Computed values

Crystal & Space group & System & measured & Functional & Remark & Result \\
\hline
RbIn$_{4}$ & #139 & - & - & r²SCAN & - & imaginary part of the dielectric constant due to interband transitions at 3 eV 12; imaginary part of the dielectric constant due to interband transitions at 5 eV 3.5 \\
Ca$_{5}$ZnO$_{6}$ & #12 & F at the O position (F$_{\mathrm{O}}$), 8j site at (0.24, 0.34, 0.75) & - & r²SCAN with HSE06 band edges & - & number of unpaired electrons (q = +1) 0.00; number of unpaired electrons (q = 0) 1; number of unpaired electrons (q = -1) 0.00 \\
monoclinic cesium tin chloride & - & - & - & r²SCAN+rVV10 & - & formation energy per atom -1.7 eV per atom \\
FeAuSb6 & C2/m & - & - & r²SCAN+rVV10 & - & ω$_{p}$ 2.34 eV; v$_{F}$,rms 3.83 ×10⁵ m/s; ρ$_{0λ}$ product 38.3 ×10⁻¹⁶ Ω m²; ħω_p,min 2.15 eV; highest plasma frequency ω$_{p}$ in any direction 2.62 eV; product of resistivity and electron mean free path along the most favourable axis 31.0 ×10⁻¹⁶ Ω m² \\
β-sodium gallate & - & - & - & r²SCAN & - & B/G ratio 2.38; longitudinal speed of sound 5.70 km/s; shear wave velocity 2.96 km/s; Debye velocity 3.31 km/s; Debye temperature (Θ$_{D}$) 418 K; minimum lattice thermal conductivity 1.2 W m⁻¹ K⁻¹ \\
Sr2PbPuO6 & P21/c & - & - & r²SCAN+U & - & V$_{zz}$ at the Sr nucleus -6.01 ×10²¹ V/m²; EFG asymmetry parameter η at the Sr site 0.79; modulus of the strontium nuclear quadrupole coupling e²Qq/h 44.4 MHz; highest pure quadrupole resonance frequency of strontium 7.00 MHz; V$_{zz}$ at the Pb nucleus 6.54 ×10²¹ V/m²; EFG asymmetry parameter η at the Pb site 0.98 \\
Hf$_{4}$CoRh$_{3}$ & #139 & - & - & r²SCAN & - & maximum spin moment within an atomic sphere 1.62 μ_B \\
LaSn$_{2}$ & #65 & - & - & r²SCAN & without LO-TO splitting & ω$_{max}$(Γ) 156 cm⁻¹ \\
fluorite-type CoSi2 & Fm-3m & - & cohesive energy 341.1 kcal/mol (latent heat of sublimation) & the RPA on formation and cohesion (on r²SCAN's orbitals) & - & E$_{coh}$ (RPA) 4.70 eV per atom \\
MgVIr$_{2}$ & #123 & - & - & r²SCAN with spin–orbit coupling & - & μ$_{orb}$ of V (spins ∥ c) 0.062 μ_B; orbital magnetic moment of vanadium with spins along the a axis 0.020 μ_B \\
MgInGa & #189 & - & - & r²SCAN & - & L* value 93; a* 0.00; CIE b* 0.00; C* (CIELAB color) 0.00 \\
TlAg$_{2}$TcBr$_{8}$ & #2 & - & - & r²SCAN+rVV10 & - & magnitude of the Tc spin magnetic moment with spin-orbit coupling 1.95 μ_B \\
CsY$_{2}$Ag$_{3}$S$_{5}$ & #63 & - & - & r²SCAN & - & conduction-band effective mass along b 0.24 m_e; electron effective mass along a 0.33 m_e; m$_{e}$*[001] 0.42 m_e \\
Zr$_{2}$Pt$_{2}$Zn$_{3}$ & #12 & - & - & r²SCAN & - & average partial charge on zirconium by Bader partitioning 1.70 e; average partial charge on platinum by Bader partitioning -1.70 e; average partial charge on zinc by Bader partitioning 0.00 e \\
I-43d Sc4C3(100) on P21/c TaON(100) & - & - & - & r²SCAN+rVV10 with HSE06 band edges & - & VBO (film relative to the substrate) 3.35 eV; CBO (film relative to the substrate) 1.24 eV \\
Pd9Ni2Te & P4/mmm & - & - & GGA-PBEsol & - & total magnetic moment per atom 0.2 μ_B/atom \\
CuSn$_{2}$As$_{3}$ & #9 & - & - & r²SCAN & - & formation energy per atom -0.1 eV per atom \\
Hg$_{3}$Tl$_{4}$S$_{2}$ & #12 & - & - & r²SCAN+rVV10 & - & imaginary part of the dielectric constant due to interband transitions at 3 eV 20; imaginary part of the dielectric constant due to interband transitions at 5 eV 5.3 \\
filled β-cristobalite-type CsTaN$_{2}$ & - & - & - & GGA-PBEsol & - & bulk modulus B$_{0}$ 109 GPa \\
NbRuGe & #187 & - & - & PET-MAD-S 1.6 (machine-learned potential) & - & C$_{44}$ 45.37 GPa; isotropic Poisson ratio (VRH) 0.352; longitudinal wave speed c$_{L}$ in a polycrystal 5.342 km/s; speed of sound (shear waves, polycrystal) 2.552 km/s; Debye temperature from elastic wave velocities 343.1 K \\
gallium vanadate & #63 & O self-interstitial (O$_{\mathrm{i}}$) & - & r²SCAN with HSE06 band edges & further charges may be stable & FWHM at room temperature of the luminescence from hole capture by a centre of charge -2 0.64 eV \\
Mn4FeO8 & C2/m & - & - & r²SCAN+U & - & saturation magnetisation μ_0M_s 0.77 T \\
iron(III) fluoride & #176 & - & - & r²SCAN+U & - & calculated minimum direct energy gap 3.76 eV \\
HfNbMn$_{3}$Zn & #186 & double counting: fixed, bands: r2scan, kelvin: 600 & - & r²SCAN+DMFT at 600 K with a fixed double counting, paramagnetic & - & band gap of the paramagnetic state from DMFT 0.0 eV; max. long-lived local moment m$_{z}$ (DMFT, PM phase) 0.71 μ_B; largest unscreened (instantaneous) local moment along one axis within DMFT 2.20 μ_B \\